Simulation summary

## Ga2TiO5 (space group Cmcm)
r2SCAN+rVV10 results
theoretical Kane energy at the minimum direct band gap: 0.00 eV

## Sr2B2O5 (space group P21/c), gap: HSE06, wavelength: 589, thickness: 500
r2SCAN meta-GGA results
theoretical Kane energy at the minimum direct band gap: 0.00 eV